Simulation summary

## In₅GaSb₆ (P31m)
PET-MAD-S 1.6 (machine-learned potential) results
volume of the conventional unit cell (Z = 1): 406.8 Å³
volume per atom: 33.90 Å³

## MgCo₃Mn₆O₁₆ (P3m1)
BEEF-vdW results
remark: not the ground state
cell volume V: 266.6 Å³
number of formula units Z: 1

## CsOsF₆ (cesium hexafluoroosmate(V)) (R3̄m)
r²SCAN results
unit cell volume (hexagonal axes): 446.9 Å³
number of atoms in the cell: 24
volume per atom: 18.62 Å³

## Ca3WO6 (R-3)
r²SCAN results
cell volume (hexagonal axes, Z = 6): 831.6 Å³
volume per atom: 13.86 Å³

## SnGeSiN4 (Cm)
PBEsol results
unit cell volume (28 atoms): 292.6 Å³

## YHgTlPb (P4₂/mmc)
r²SCAN results
volume of the conventional unit cell: 209.1 Å³
number of formula units Z: 2

## Sr₃NAs (Pnma)
PET-OMat-S (machine-learned potential) results
conventional cell volume (Z = 4): 537.9 Å³
volume per atom: 26.90 Å³

## Cu₂ZnPbS₄ (Ama2)
r²SCAN results
unit cell volume: 661.2 Å³
number of atoms in the cell: 32
volume per atom: 20.66 Å³